α-PbO2-type germanium dioxide by HSE06 → computed smallest valence-to-conduction band gap at the same k-point 4.064 eV [observed: GeO2 (rutile, P42/mnm): optical gap 5.35 eV (direct-allowed transition)]